DFT results

According to PBE+D3(BJ), a 2D form of Sb₄Se₃Te₃ (space group Cm, no. 8) (2 layers) has a cleavage energy of 0.45 J/m2.

According to DFT-r2SCAN, TlHoF₄ (space group Cmcm, no. 63) has a volume of 19.9 Å³/atom.

According to DFT-PBE, EuGd₂S₄ (space group I4̄2d, no. 122) has a net magnetic moment of 1.00 μB/atom.

At the r2SCAN+rVV10 level, K₄HgP₂ (space group R3̄m, no. 166) shows a formation energy of -0.48 eV/atom.

At the DFT-r2SCAN level, La₃PCl₃ (space group Pm3̄m, no. 221) shows a computed band gap of 0.00 eV.

At the optB88-vdW level, Sc₃AlN₄ (space group I4/mmm, no. 139) (remark: doubtful) shows a mean electron effective mass of 0.23 m_e.

According to r2SCAN+U, Na₂LiCrF₆ (space group P2₁/c, no. 14) (remark: the magnetic order is undecided) has a largest atomic moment of 2.40 μB, a magnetisation of 0.32 T and a lead of parallel spins over the best other order of 0.1 meV per magnetic atom.

According to r2SCAN+rVV10, YSc₂I₄Br₂ (space group P3̄m1, no. 164) has a formation energy of -1.46 eV/atom.